Simulation summary

Q: What does rev-vdW-DF2 give for Ge<sub>3</sub>Cl<sub>4</sub>Br<sub>2</sub> (space group P-3m1, #164)?
A: The volume of the conventional unit cell (9 atoms) is 242.0 Å³ and the volume per atom is 26.88 Å³.